Calculated properties

The (0001) surface of W2N3 (P63/mmc) was studied in RPBE, where its H adsorption energy (RPBE) equals -1.56 eV, its Cl adsorption energy (RPBE) equals 0.52 eV and its RPBE adsorption energy of H relative to that of Cl equals -2.08 eV.
Within RPBE, the (10-12) Fe3Al2Ge surface (P-3m1, trigonal) (slab: large) is found to have a H adsorption energy (RPBE) of -0.622 eV.
Within RPBE, the (010) Ti9N10 surface (Cmmm, orthorhombic) (slab: large) is found to have a H adsorption energy (RPBE) of 0.33 eV.